Simulation summary

When TlCdCl3 in Pm-3m is calculated with r2SCAN meta-GGA, the unit cell volume is 139.2 Å³, the number of formula units Z is 1 and the volume per atom is 27.85 Å³.
When SbAs3Se2Te4 in Pm, no. 6 is calculated with MACE-MPA-0+D3(BJ) (machine-learned potential), the unit cell volume (Z = 1) is 271.4 Å³ and the volume per atom is 27.14 Å³.
We ran r2SCAN meta-GGA on Ru6WSc5 in Cmmm, no. 65 and found that its unit cell volume is 383.5 Å³ and its number of atoms in the cell is 24.
We ran r2SCAN meta-GGA on Cu3NiRu3 in Fmm2, no. 42 and found that its unit cell volume (28 atoms) is 346.0 Å³ and its volume per atom is 12.36 Å³.
When ThCr2Si2-type Pd2LaAs2 is calculated with r2SCAN meta-GGA, the unit cell volume (Z = 2) is 195.8 Å³.
When Ge2Te2S in Cmc21, no. 36 is calculated with r²SCAN+rVV10, the unit cell volume (Z = 4) is 512.0 Å³ and the volume per atom is 25.60 Å³.
When FeNi in P2/m, no. 10 is calculated with GGA-PBE, the unit cell volume is 90.66 Å³ and the number of formula units Z is 4.
When PtCu2Al in P4/mmm is calculated with r2SCAN meta-GGA, the unit cell volume is 51.92 Å³ and the number of atoms in the cell is 4.
We ran r2SCAN meta-GGA on dinickel germanide (Ni2Ge) in P63/mmc, no. 194 and found that its unit cell volume (Z = 2) is 69.00 Å³.
When CdMgTe2 in Cm, no. 8 is calculated with PET-MAD-S 1.6+D3(BJ) (machine-learned potential), the unit cell volume is 539.8 Å³, the number of formula units Z is 4 and the volume per atom is 33.74 Å³.
When Nb12Ta6Bi4O13 in P4mm, no. 99 is calculated with r2SCAN meta-GGA, the unit cell volume (35 atoms) is 552.6 Å³ and the volume per atom is 15.79 Å³.
We ran r²SCAN+rVV10 on AlSiS in R-3m, no. 166 and found that its unit cell volume (hexagonal axes, Z = 6) is 385.8 Å³.